First-principles data

When beryllium indium telluride (BeIn2Te4) (I-4, No. 82) is calculated with r2SCAN, the unit cell volume is 453.5 Å³ and the number of atoms in the cell is 14.